We ran WC on SrNiPdSi [R3m] and found that its ΔE<sub>f</sub> is -0.61 eV atom⁻¹.
When At5 Ba2 Cs1 [Immm] is calculated with r2SCAN+rVV10, the ΔE<sub>f</sub> is -1.73 eV atom⁻¹.
We ran MS-PBEl on Ti3 Zn1 [Pm-3n] and found that its ΔE<sub>f</sub> is -0.12 eV atom⁻¹.
We ran r2SCAN meta-GGA on Li1 Mg1 Sn2 Sr1 [I-4m2] and found that its ΔE<sub>f</sub> is -0.56 eV atom⁻¹.
When Ba1 Ca1 S3 Sr1 [C2/m] is calculated with mBEEF, the ΔE<sub>f</sub> is -2.38 eV atom⁻¹.
We ran r2SCAN meta-GGA on Ag1 P1 S4 Zn1 [I-4] and found that its ΔE<sub>f</sub> is -0.49 eV atom⁻¹.
When Cr1 Fe1 Sb4 [P2/m] is calculated with r2SCAN meta-GGA, the ΔE<sub>f</sub> is 0.02 eV atom⁻¹.
When HfPdZn [P-62m] is calculated with r2SCAN meta-GGA, the ΔE<sub>f</sub> is -0.57 eV atom⁻¹.
We ran AM05 on Ba1 S4 W1 [I4<sub>1</sub>/a] (remark: doubtful: it includes the strain energy of another functional's geometry) and found that its ΔE<sub>f</sub> is -0.92 eV atom⁻¹.
When MoNi2Si2 [I4/mmm] is calculated with SevenNet-l3i5 (machine-learned potential), the ΔE<sub>f</sub> is -0.30 eV atom⁻¹.
When C<sub>5</sub>H<sub>5</sub>N<sub>5</sub>O (guanine) [P2<sub>1</sub>/c] is calculated with r2SCAN+rVV10, the ΔE<sub>f</sub> is -0.18 eV atom⁻¹.
We ran PET-OMat-S (machine-learned potential) on Al1 Cu1 Nb1 W1 [Pmm2] and found that its ΔE<sub>f</sub> is 0.07 eV atom⁻¹.
We ran r2SCAN+U on Ge1 Mn2 O5 [C2/c] and found that its ΔE<sub>f</sub> is -1.92 eV atom⁻¹.
We ran r2SCAN+U+rVV10 on CrF<sub>4</sub> (chromium(IV) fluoride) [C2/c] and found that its ΔE<sub>f</sub> is -2.60 eV atom⁻¹. As measured, CrF4 (phase not stated) has a formation enthalpy of -1199.5 kJ/mol (298 K).
We ran r2SCAN meta-GGA on Ru1 Ta4 W1 [P4/mmm] and found that its ΔE<sub>f</sub> is -0.26 eV atom⁻¹.
When V2CrCo [P4/mmm] is calculated with r2SCAN meta-GGA, the ΔE<sub>f</sub> is -0.07 eV atom⁻¹.
We ran r2SCAN meta-GGA on La2Pt2Ga [C2/c] and found that its ΔE<sub>f</sub> is -1.12 eV atom⁻¹.
When O6 S1 Sr3 [P-1] is calculated with r2SCAN meta-GGA, the ΔE<sub>f</sub> is -2.60 eV atom⁻¹.
When Cu8Li3Zn3 [C2/m] is calculated with WC (remark: doubtful: it includes the strain energy of another functional's geometry), the ΔE<sub>f</sub> is -0.07 eV atom⁻¹.
We ran LAK on O4 Sn3 Zn1 [Amm2] (remark: doubtful: it includes the strain energy of another functional's geometry) and found that its ΔE<sub>f</sub> is -1.41 eV atom⁻¹.
We ran HSE06 hybrid DFT on Ga1 Pt1 V1 [Cmcm] and found that its ΔE<sub>f</sub> is -0.85 eV atom⁻¹.
When Ta5 Ti2 [R-3m] is calculated with MACE-MPA-0 (machine-learned potential), the ΔE<sub>f</sub> is 0.05 eV atom⁻¹.
When ScB (scandium monoboride) [I4<sub>1</sub>/amd] is calculated with r2SCAN meta-GGA, the ΔE<sub>f</sub> is -0.52 eV atom⁻¹.
When Ni2 Si2 Zr1 [I4/mmm] is calculated with AM05, the ΔE<sub>f</sub> is -0.92 eV atom⁻¹.